DFT results

Crystal; Symmetry; Theory; Hole density-of-states effective mass (HSE06) [m_e]
SrMg2As2; #164; HSE06 with spin-orbit coupling where it matters, at 300 K; 0.85